Computed values

r²SCAN predicts that Hf3Zr3Cu2Au in I4mm has a total magnetic moment per formula unit of 0.00 μ_B.

AM05 gives hexagonal FeGe (remark: other calculations of this phase find no net moment) a magnetic moment of 1.27 μB/formula unit.

r²SCAN gives MgHgSi2As4 in I-4 a net magnetic moment of 0.00 μB/formula unit.

GGA-PBE predicts that Mn4Pt5Ga in Amm2 has a magnetic moment per formula unit of 0.00 μB.

r²SCAN gives ZnGa2SnN4 in I-4 a magnetic moment of 0.00 μB per formula unit.

r²SCAN predicts that Fe3Pt4Ni4 in Immm has a total magnetic moment of 14.02 μB per formula unit.

r²SCAN gives Hf2Nb9Tc in C2/m a net moment of 0.00 μB/formula unit.

r²SCAN predicts that Sr2Ni3O5 in Immm (remark: another spin order may be lower) has a total magnetic moment per formula unit of 4.0 μB.